Q: What does DFT (PBEsol) give for Sn$_3$Se$_2$Te (P2$_1$/m)?
A: The conventional cell volume (Z = 2) is 333.7 Å³ and the volume per atom is 27.80 Å³.

Q: What does HSE06 hybrid DFT give for double perovskite Sr$_2$InTaO$_6$?
A: The conventional cell volume is 267.6 Å³, the number of formula units Z is 2 and the volume per atom is 13.38 Å³.

Q: What does r2SCAN+U give for CuHgPu$_2$O$_8$ (P2/m)?
A: The conventional cell volume (12 atoms) is 162.6 Å³.

Q: What does DFT (PBEsol) give for SrZrO$_3$ (P4mm)?
A: The conventional cell volume (Z = 1) is 71.00 Å³ and the volume per atom is 14.20 Å³.